Formula	Space group	Method	Remark	Result
O6 Sn2 Ti1 Zr1	Fm3̄m	TPSS	-	volume of the unit cell 526.8 Å³; number of formula units Z 4
Bi1 Cs1	P2₁2₁2₁	GGA-PBE	-	conventional cell volume 859.8 Å³; number of formula units Z 8
Nb1 Ni1 Ru1 Si2	I4̄m2	GGA-PBEsol	-	conventional cell volume (Z = 2) 136.5 Å³
Hg3 Se2 Te3 Zn2	R3m	Stillinger-Weber (force field)	-	unit-cell volume (hexagonal axes) 871.5 Å³; number of atoms in the cell 30
thallium arsenic selenide	R3m	B3LYP	it relaxed far from the starting structure	cell volume (hexagonal axes, Z = 3) 770.1 Å³
Hf3 O8 Zr1	Pm3̄m	r²SCAN	-	volume of the unit cell 128.6 Å³; number of formula units Z 1
Co1 Ni5 Pt2	I4/mmm	EAM (force field)	-	unit cell volume (16 atoms) 186.9 Å³
Cd1 S2 Se1 Zn2	P3m1	GGA-PBEsol	-	unit cell volume 132.2 Å³; number of formula units Z 1; volume per atom 22.03 Å³
BaSrCo2O6	P-6m2	r²SCAN	-	cell volume 124.2 Å³; number of atoms in the cell 10; volume per atom 12.42 Å³
C15 NbCr₂	-	r2SCAN+rVV10	-	unit cell volume 328.3 Å³; number of formula units Z 8
Al1 B2 Ga3 N6	Cm	r2SCAN+D3(BJ)	-	volume of the conventional unit cell (24 atoms) 304.0 Å³
L12 Fe₃Ge	-	MACE-MPA-0 (machine-learned potential)	-	unit cell volume 48.81 Å³; number of atoms in the cell 4